Simulation summary

Within r2SCAN+rVV10, TbInSiO5 (P-1) is found to have a mass per unit volume of 6.44 g/cm^3 and an energy relative to competing phases of 9 meV per atom.
Y2Co2In (Immm) was studied in DFT (r2SCAN), where its mean Y Bader volume equals 16.7 Å³, its mean Co Bader volume equals 21.1 Å³ and its mean In Bader volume equals 27.5 Å³.
Within DFT (r2SCAN), SrMgPt2Sn (I-4m2) is found to have an imaginary part of the interband dielectric function at 3 eV of 9.1 and an imaginary part of the interband dielectric function at 5 eV of 4.9.
Within r2SCAN+rVV10 with dielectric-dependent hybrid r2SCAN band edges, F-43m AlAs(100) on F-43m ZnSe(100), fit 2 is found to have a barrier height for holes going from AlAs to ZnSe of 0.24 eV. Experimentally, the interface of AlAs with ZnSe has a valence band offset of 0.2 eV (in size, (001) face, Se-rich interface).
Fe2Mo3O12 (Pbcn) was studied in r2SCAN+U, where its effective electron mass in the b direction equals 14 mₑ, its m_e* along a equals 26 mₑ and its electron effective mass along [001] equals 38 mₑ.
CoCr3Nb2 (R-3m, No. 166) was studied in MACE-MPA-0 (machine-learned potential), where its V/N equals 14 Å3/atom.
Within r2SCAN+rVV10, ZnSr2AsP (Cmc2_1, No. 36) (at T = 600 K) is found to have a third-order anharmonic force in classically sampled thermal configurations as a percent of the harmonic force of 26, a percentage contribution of four-phonon processes to the scattering of heat-carrying phonons of 16 and a wave-like tunneling share of κ_L in percent of 23.
Zn2AgHf (Fm-3m, No. 225) was studied in PBEsol+SOC, where its V/N equals 16 Å3/atom.
Within a fit to the RPA's screening (on r2SCAN's bands), AlGaO3 (Pna2_1, No. 33) is found to have a range-separation parameter of 1.47 Å⁻¹.
SnZn2Rh4Mg (P4/mmm, No. 123) was studied in DFT (r2SCAN), where its average net Bader charge per Mg atom equals 1.60 e, its average net Bader charge per Rh atom equals -0.81 e, its average net Bader charge per Zn atom equals 0.41 e and its average net Bader charge per Sn atom equals 0.81 e.
AuCuNbTi (P4mm, No. 99) was studied in DFT (r2SCAN), where its calculated band gap equals 0.0 eV.
Within r2SCAN0, Lu5CdSc5SiO18 (Pc) is found to have an E_f of -3.6 eV/atom.
P63/mmc Mg(0001) on P4/nmm AgLaOS(001) was studied in r2SCAN+rVV10 with HSE06 band edges (remark: this method failed a lab check: a barrier's change between two metals on one substrate), where its barrier height Φ_Bn equals 1.02 eV and its barrier height Φ_Bp equals 1.38 eV.
Within DFT (r2SCAN), a Ca–Hf defect pair (CaZr–HfZr) in m-zirconium(IV) oxide (remark: the host may rearrange around Ca_Zr–Hf_Zr(0); the host may rearrange around Ca_Zr(0)) is found to have an association energy (isolated defects minus complex) for Ca_Zr^0 + Hf_Zr^0 -> (Ca_Zr-Hf_Zr)^0 of 0.01 eV.
Within r2SCAN+rVV10, a (001)-oriented NbK3S4 surface (Pnma, No. 62) (terminated by S over 2 K) is found to have a calculated forbidden gap width at the crystal surface of 2.68 eV.
BaSrCa2In2 (P-3m1) was studied in DFT (r2SCAN), where its modulus of hydrostatic compression equals 16.2 GPa.
Within DFT (r2SCAN), AlPd5Y3 (Imma, No. 74) is found to have a calculated band gap of 0.0 eV.
NpLiRbTe3 (Cmcm, No. 63) was studied in r2SCAN+rVV10, where its hole effective mass along [010] equals 1.9 mₑ, its hole effective mass along the a axis equals 2.6 mₑ and its c-axis hole effective mass equals 3.0 mₑ.
half-Heusler BiPdSc was studied in DFT (r2SCAN), where its splitting of the top two valence bands equals 0.00 eV.
Within DFT (r2SCAN), InPt9Mg2 (P4/mmm, No. 123) is found to have a C11 of 286 GPa, a C12 of 175 GPa, a C13 of 174 GPa, a C33 of 281 GPa, a C44 of 99.5 GPa and a C66 of 107 GPa.
C8H20AlN3 (P-1, No. 2) was studied in r2SCAN+rVV10, where its nearest-neighbour H–C distance equals 1.09 Å, its nearest-neighbour N–C distance equals 1.44 Å and its nearest-neighbour Al–C distance equals 1.97 Å.
Within DFT (r2SCAN), ZrW5Mo6 (Immm) is found to have a C44 of 109 GPa, a C55 of 163 GPa and a C66 of 107 GPa.
RhSb3S8 (R-3m, No. 166) (at T = 600 K) was studied in r2SCAN+rVV10, where its phonon frequency below which 50% of the heat is carried for a grain size of 100 nm equals 56 cm^-1 and its phonon frequency below which 90% of the heat is carried for a grain size of 100 nm equals 131 cm^-1.
Within r2SCAN+rVV10, C4H8O2 (P-1, No. 2) is found to have an electron effective mass m_e* at 4° from the (001) normal of 3.8 mₑ, a m_e* (15° from [1−10]) of 19 mₑ and a m_e* (22° from [110]) of 41 mₑ.
Within r2SCAN with HSE06's shift, a-In9Ge22Te69 (remark: a learned potential made the glass) is found to have a refractive index n at λ = 1550 nm of 4.405.
Within DFT (r2SCAN), substitutional Cd on the Mg site (CdMg) in GaCuLaMg (F-43m, No. 216) (site fraction 1/8) is found to have a density of states within about 0.4 eV of the Fermi energy of 0.404 states/eV per atom.
Within r2SCAN+SOC, holes in β-SnS (Cmcm) (remark: The undoped crystal's own electrons and holes change the coefficient by 10 μV/K or more up to 10¹⁸ per cm³ at 600 K and up to 10¹⁹ at 900 K, and the second set's often at heavier doping and lower temperature too. Those values hang on the gap, and on giving electrons and holes the same relaxation time. r2SCAN usually makes a gap too narrow. HSE06 gives these bands a gap of 0.55 eV) is found to have a peak relaxation-time-normalized power factor at 300 K with S at least 100 μV K⁻¹ in absolute value of 5.5 ×10¹⁰ W/(m K² s).
crystalline MoNb on amorphous HfO2 with 7 O/nm² between them was studied in DFT (r2SCAN) (remark: a learned potential made the glass; this method failed its lab check), where its effective metal work function equals 4.244 eV.
Within r2SCAN+SOC, ordered Hf0.75Zr0.25C (I4/mmm, No. 139) is found to have a V/N of 13 Å3/atom.
Within r2SCAN+rVV10, TbPrNBr3 (C2/m, No. 12) is found to have a V/N of 27 Å3/atom.
Neutral interstitial O (O_i) in SnGaHf4N2 (P-6m2, No. 187) (32-atom supercell) was studied in DFT (r2SCAN), where its density of states within about 0.4 eV of the Fermi energy equals 0.325 states/eV per atom.
SnSc3N (Pm-3m, No. 221) was studied in DFT (r2SCAN), where its V/N equals 18 Å3/atom.